* La1 Na1 O7 Ta2 (space group #119): r2SCAN volume of the conventional unit cell 323.0 Å³, number of atoms in the cell 22
* B1 Ir2 La1 Zn2 (space group #123): AM05 volume of the conventional unit cell 96.53 Å³, number of atoms in the cell 6, volume per atom 16.09 Å³
* Al1 B1 Ga2 N3 P1 (space group #6): HSE06 volume of the conventional unit cell (Z = 1) 91.28 Å³
* ordered CdS0.25Se0.5Te0.25 (space group #160): Stillinger-Weber (force field) volume of the conventional unit cell (hexagonal axes) 681.2 Å³, number of atoms in the cell 24, volume per atom 28.38 Å³
* Li25Lu6Ir5 (space group P4/mmm): r2SCAN volume of the conventional unit cell (36 atoms) 740.2 Å³
* Al5 Ga1 N6 (space group #157): PBEsol volume of the conventional unit cell 127.4 Å³, number of atoms in the cell 12
* Ce1 Ni1 Sn1 (space group #194): PBE volume of the conventional unit cell (6 atoms) 138.0 Å³
* Ho1 Na2 S4 Tm1 (space group #10): r2SCAN volume of the conventional unit cell (Z = 1) 176.8 Å³
* Mo3Pt4Co (space group Cmm2): PBEsol volume of the conventional unit cell (Z = 2) 232.1 Å³, volume per atom 14.51 Å³
* Al1 Mg2 Zr2 (space group #139): PET-OMat-S (machine-learned potential) volume of the conventional unit cell 212.2 Å³, number of formula units Z 2
* ZrPdGe (space group Cmc21): PET-OMAD-S (machine-learned potential) volume of the conventional unit cell (12 atoms) 207.6 Å³
* K2NiF4-type Sr2ZrO4: PET-OMAD-S (machine-learned potential) volume of the conventional unit cell (Z = 2) 212.8 Å³
* Be1 Br1 I1 (space group #36): HSE06+D3 volume of the conventional unit cell 328.6 Å³, number of formula units Z 4
* PdAuNiSn (space group P3m1): WC volume of the conventional unit cell (4 atoms) 71.13 Å³, volume per atom 17.78 Å³
* ordered Si0.5Ge0.5S2 (space group #164): LDA volume of the conventional unit cell 217.4 Å³, number of atoms in the cell 12
* Ca1 Cl6 Cs1 Y1 (space group #216): PBE volume of the conventional unit cell 1254 Å³, number of atoms in the cell 36, volume per atom 34.84 Å³